Calculations on TiV3C4 (Pm-3m) with HSE (remark: doubtful: it includes the strain energy of another functional's geometry) yield an energy of mixing ΔE<sub>mix</sub> (reference states: TiC and VC, both in space group Fm-3m) of 16.77 meV/atom.